Simulation summary

- wurtzite GaN in P63mc: r²SCAN+rVV10, averaged at 300 K mean hole effective mass m_h* 1.50 mₑ; vs lab value: hole mass = 0.6 m_e (density-of-states)